Calculations on ZnMnV4O8 (space group #82) with r²SCAN+U yield a unit cell volume (28 atoms) of 304.4 Å³.
Calculations on Ni2InSn (space group #123) with DFT-r2SCAN yield a volume of the conventional unit cell (4 atoms) of 61.19 Å³ and a volume per atom of 15.30 Å³.
Calculations on CaLa3 (space group #221) with r²SCAN+D4 yield a unit cell volume (4 atoms) of 152.0 Å³.
With DFT-r2SCAN, we obtain for HgCdZn6Se8 (space group #111) a unit cell volume of 387.7 Å³ and a number of atoms in the cell of 16.
Calculations on PdCo3 (space group #187) with DFT-PBEsol yield a cell volume V of 46.55 Å³ and a number of formula units Z of 1.
Calculations on LiSrSnSi (space group #63) with DFT-r2SCAN yield a cell volume of 378.9 Å³ and a number of atoms in the cell of 16.
Calculations on Y2Sc3N5 (space group C2/m) with mBEEF yield a cell volume of 256.5 Å³, a number of formula units Z of 2 and a volume per atom of 12.83 Å³.
Calculations on La7YGa8O24 (space group #155) with DFT-HSE06 yield a unit-cell volume (hexagonal axes, Z = 3) of 1398 Å³ and a volume per atom of 11.65 Å³.
With MEAM (force field), we obtain for PdNi5 (space group #164) a volume of the conventional unit cell (6 atoms) of 70.57 Å³ and a volume per atom of 11.76 Å³.
With DFT-PBEsol, we obtain for In2GaNAs2 (space group #156) a volume of the conventional unit cell of 130.6 Å³ and a number of formula units Z of 1.
With DFT-PBEsol, we obtain for Ag2GeSTe2 (space group #36) a unit cell volume of 647.3 Å³ and a number of atoms in the cell of 24.
With HSE06+D3, we obtain for B2S2O9 (space group #5) a unit cell volume of 281.2 Å³ and a number of formula units Z of 2.